We ran DFT (r2SCAN) on Y2AuAl6Ge4 in R-3m and found that its volume is 20.1 Å³/atom. We ran r²SCAN+rVV10 on Pt4PdTe8 in #166 and found that its interband ε2 (0.5 eV) is 39, its interband ε2 (0.75 eV) is 23, its interband ε2 (1 eV) is 28, its interband ε2 (1.25 eV) is 31, its interband ε2 (1.5 eV) is 30 and its interband ε2 (2 eV) is 19. We ran r²SCAN+rVV10 on C4H5N2SCl in #63 and found that its field gradient Vzz (N) is 3.37 ×10²¹ V/m², its field gradient's asymmetry (N) is 0.52, its quadrupole coupling size (N) is 1.67 MHz, its highest NQR line (N) is 1.46 MHz, its field gradient Vzz (S) is 19.4 ×10²¹ V/m² and its field gradient's asymmetry (S) is 0.99. We ran DFT (r2SCAN) on a (110)-oriented AlRu4Ti5 surface in #123 (film 8.7 angstroms in thickness) and found that its mean distance to the nearest neighbour is 2.570 Å, its distance between the film's outermost nuclei is 6.848 Å and its shortest distance between two atoms is 2.450 Å. We ran DFT (r2SCAN) on IrCo2Ag in R-3m (remark: without LO-TO splitting) and found that its top optical phonon is 267 cm-1. We ran r²SCAN+rVV10 on BaSr2SnSe4 in Imma and found that its field gradient Vzz (Ba) is -1.18 ×10²¹ V/m², its field gradient's asymmetry (Ba) is 0.99, its quadrupole coupling size (Ba) is 6.75 MHz, its highest NQR line (Ba) is 3.89 MHz, its field gradient Vzz (Sn) is -0.44 ×10²¹ V/m² and its field gradient's asymmetry (Sn) is 0.57. We ran PET-OMAD-S+D3(BJ) (machine-learned potential) on SnHf2S2Se4 in #156 (-3% (0001) biaxial strain) and found that its volume is 21.3 Å³/atom. When the interface of PbSn0.5Hf0.5O3 with Pb0.5Sr0.5HfO3, strained to BaTiO3 (001) is calculated with a dielectric-dependent hybrid+SOC, the hole barrier from the first layer into the second is -0.060 eV, the calculated first layer's gap is 3.176 eV and the calculated second layer's gap is 3.886 eV. We ran DFT (r2SCAN) on Pt3Zn2Ga in Cmmm and found that its width of hyperbolic range is 0.00 eV and its mean interband ε2 from 800 to 2500 nm is 13. We ran r²SCAN+U on Ag4Cu2F9 in C2/c and found that its states at the Fermi level is 0.34 per eV per atom. When Ti3GaC in Cmcm is calculated with DFT (r2SCAN), the nearest neighbours (Ti–C) is 2.10 Å and the nearest neighbours (Ti–Ga) is 2.70 Å. When the (110) surface of Nd2Ru2O7 in Fd-3m is calculated with DFT (r2SCAN), the adsorption energy of whole CH4 in r2SCAN is -0.18 eV. When In4Ba5 in #12 is calculated with DFT (r2SCAN) (remark: metallic, and in good metals electrons carry most of the heat), the bulk over shear modulus is 2.03, the longitudinal sound speed is 2.58 km/s, the transverse sound speed is 1.41 km/s, the mean sound speed is 1.57 km/s, the Debye temperature is 135 K and the minimum lattice thermal conductivity is 0.25 W/(m K). When Y6Ge2BiTe3 in #12 is calculated with r²SCAN+rVV10, the quadrupole coupling size (Bi) is 46.0 MHz and the highest NQR line (Bi) is 7.40 MHz. We ran DFT (r2SCAN) on a (105)-oriented W2Ta5 surface in #139 and found that its work function is 4.47 eV. We ran QSGW on double perovskite WCdBa2O6 and found that its calculated band gap is 5.63 eV. When Hg2O4N in #14 is calculated with hybrid DFT (HSE06), the calculated least direct gap is 2.56 eV, the calculated band gap with spin-orbit coupling is 2.58 eV and the calculated least direct gap with spin-orbit coupling is 2.58 eV. When Nd2AlO3N in I4mm is calculated with DFT (r2SCAN), the isochoric specific heat at 298 K is 0.358 J/(g K). When Mo4V3Ti2 in #164 is calculated with DFT (r2SCAN), the absorption of a small sphere in water (400 to 700 nm) is 11 μm²/μm³ and the absorption of a small sphere in water (700 to 1350 nm) is 4.0 μm²/μm³. When Co9Cu3O16 in #8 is calculated with r²SCAN+U, the mean Bader charge (Cu) is 1.27 e, the mean Bader charge (Co) is 1.49 e and the mean Bader charge (O) is -1.08 e. When CsP4H7 in #1 is calculated with DFT (r2SCAN), the field gradient Vzz (Cs) is 6.38 ×10²¹ V/m², the field gradient's asymmetry (Cs) is 0.99, the quadrupole coupling size (Cs) is 0.529 MHz and the highest NQR line (Cs) is 0.101 MHz. We ran DFT (r2SCAN) on In2Au3MgY3 in #38 and found that its plasma frequency is 3.59 eV, its rms Fermi velocity is 4.81 ×10⁵ m/s, its resistivity times mean free path is 19.9 ×10⁻¹⁶ Ω m², its lowest plasma frequency is 2.29 eV, its highest plasma frequency is 5.28 eV and its resistivity times mean free path along best axis is 9.34 ×10⁻¹⁶ Ω m². When Sn4Cu3CaO12 in #204 is calculated with r²SCAN+U, the share of the heat-carrying phonons' scattering that is by four-phonon collisions at 300 K by the Boltzmann equation in r2SCAN+U is 17.9 %. When NbNi in #11 is calculated with hybrid DFT (HSE06), the lowest optical phonon at the zone centre (negative if imaginary) is 83.84 cm⁻¹.